| Formula | Symmetry | Case | Functional | Result |
|---|---|---|---|---|
| o'-phosphorus(V) oxide | - | at 300 K | r²SCAN+rVV10 | median group speed of heat-carrying modes in the direction of poorest heat conduction 2.4 km s⁻¹; τ_median of heat carriers along the axis of smallest κ 12 ps |
| CuPtTeO6 | C2/c | at 600 K | r2SCAN | median group velocity of heat-carrying phonons along the direction of highest thermal conductivity 2.3 km s⁻¹; median relaxation time of heat-carrying phonons along the highest-κ direction 5.8 ps |
| ZnTeO4 | C2/c, no. 15 | at 600 K | r2SCAN | median group velocity of heat-carrying phonons along the direction of highest thermal conductivity 2.7 km s⁻¹; median relaxation time of heat-carrying phonons along the highest-κ direction 2.9 ps |
| Mg2Ga2SeS4 | P-3m1, no. 164 | at 300 K | r²SCAN+rVV10 | median group speed of heat-carrying modes in the direction of poorest heat conduction 1.5 km s⁻¹; τ_median of heat carriers along the axis of smallest κ 53 ps |
| RbBe2F5 | C2, no. 5 | at 300 K | r2SCAN | median phonon group velocity (heat-carrying modes) 2.0 km s⁻¹ |
| Ca4DyO(BO3)3 | Cm, no. 8 | at 300 K | r2SCAN | median phonon group velocity (heat-carrying modes) 2.5 km s⁻¹ |
| VP2S6 | P1, no. 1 | at 300 K | r²SCAN+rVV10 | median group speed of heat-carrying modes in the direction of poorest heat conduction 1.9 km s⁻¹; τ_median of heat carriers along the axis of smallest κ 29 ps |
| CaLuO(BO3) | Pnma, no. 62 | at 300 K | r2SCAN | median group velocity of heat-carrying phonons along the direction of highest thermal conductivity 2.5 km s⁻¹; median relaxation time of heat-carrying phonons along the highest-κ direction 3.1 ps |
| trichromium dicarbide | Pnma, no. 62 | at 300 K | r2SCAN | median group speed of heat-carrying modes in the direction of poorest heat conduction 3.8 km s⁻¹; τ_median of heat carriers along the axis of smallest κ 9.7 ps |
| Mg3Si2O5(OH)4 | P31m | at 300 K | r²SCAN+rVV10 | median phonon group velocity (heat-carrying modes) 4.5 km s⁻¹ |
| ZnGeAsP | R3m, no. 160 | at 600 K | r2SCAN | median group speed of heat-carrying modes in the direction of poorest heat conduction 1.5 km s⁻¹; τ_median of heat carriers along the axis of smallest κ 32 ps |
| SrV3O7 | Pnma | at 300 K | r²SCAN+U | median group speed of heat-carrying modes in the direction of poorest heat conduction 1.7 km s⁻¹; τ_median of heat carriers along the axis of smallest κ 5.4 ps |
| MgPSeS2 | C2/m, no. 12 | at 300 K | r²SCAN+rVV10 | median group velocity of heat-carrying phonons along the direction of highest thermal conductivity 2.7 km s⁻¹; median relaxation time of heat-carrying phonons along the highest-κ direction 17 ps |
| Cs2UO2Se2 | C2/m, no. 12 | at 600 K | r²SCAN+rVV10 | median group velocity of heat-carrying phonons along the direction of highest thermal conductivity 1.1 km s⁻¹; median relaxation time of heat-carrying phonons along the highest-κ direction 3.2 ps |
| CaSb2Te4 | R-3m, no. 166 | at 300 K | r²SCAN+rVV10 | median group speed of heat-carrying modes in the direction of poorest heat conduction 0.86 km s⁻¹; τ_median of heat carriers along the axis of smallest κ 35 ps |
| MnGaIrO6 | C2/c, no. 15 | at 600 K | r²SCAN+U | median group speed of heat-carrying modes in the direction of poorest heat conduction 1.9 km s⁻¹; τ_median of heat carriers along the axis of smallest κ 5.8 ps |
| Al5P3S3 | Pmm2, no. 25 | at 600 K | r2SCAN | median group velocity of heat-carrying phonons along the direction of highest thermal conductivity 2.8 km s⁻¹; median relaxation time of heat-carrying phonons along the highest-κ direction 11 ps |
| SrCuScS3 | Cmcm, no. 63 | at 300 K | r2SCAN | median group speed of heat-carrying modes in the direction of poorest heat conduction 2.7 km s⁻¹; τ_median of heat carriers along the axis of smallest κ 14 ps |
| zirconium nitride fluoride | P21/c, no. 14 | at 600 K | r2SCAN | median group velocity of heat-carrying phonons along the direction of highest thermal conductivity 3.2 km s⁻¹; median relaxation time of heat-carrying phonons along the highest-κ direction 0.84 ps |
| Sm3SbO3 | C2/m, no. 12 | at 300 K | r2SCAN | median group speed of heat-carrying modes in the direction of poorest heat conduction 1.4 km s⁻¹; τ_median of heat carriers along the axis of smallest κ 11 ps |
| BaCu3O4 | Cmmm | at 300 K | r2SCAN | median group velocity of heat-carrying phonons along the direction of highest thermal conductivity 2.5 km s⁻¹; median relaxation time of heat-carrying phonons along the highest-κ direction 2.3 ps |
| lanthanum yttrium sulfide | P21/m, no. 11 | at 300 K | r2SCAN | median group velocity of heat-carrying phonons along the direction of highest thermal conductivity 1.6 km s⁻¹; median relaxation time of heat-carrying phonons along the highest-κ direction 5.3 ps |
| NiAu2GaO6 | C2/c, no. 15 | at 600 K | r²SCAN+U | median group speed of heat-carrying modes in the direction of poorest heat conduction 1.6 km s⁻¹; τ_median of heat carriers along the axis of smallest κ 8.2 ps |
| AlOCl | Pca21 | at 300 K | r²SCAN+rVV10 | median group speed of heat-carrying modes in the direction of poorest heat conduction 1.9 km s⁻¹; τ_median of heat carriers along the axis of smallest κ 11 ps |